Computed values

Crystal	Symmetry	Functional	Result	experiment
HgMg2Se3	Cc	r²SCAN+rVV10	shear modulus 15.5 GPa; Young's modulus 42.2 GPa; Poisson ratio 0.36; density 4.99 g/cm³; hydrostatic bulk modulus 51.1 GPa; universal anisotropy index 1.3	-
AuPd6Rh	P4/mmm	r²SCAN	shear modulus 62.0 GPa; Young's modulus 167 GPa; Poisson ratio 0.35; density 12.8 g/cm³; hydrostatic bulk modulus 185 GPa; universal anisotropy index 0.58	-
MoNO2F5	P1	r²SCAN+rVV10	shear modulus 9 GPa; Young's modulus 22 GPa	-
tetragonal praseodymium vanadate	I4_1/amd	r²SCAN	shear modulus 40.3 GPa; Young's modulus 109 GPa; Poisson ratio 0.35; density 4.77 g/cm³; hydrostatic bulk modulus 121 GPa; universal anisotropy index 5.5	density 4820 kg/m³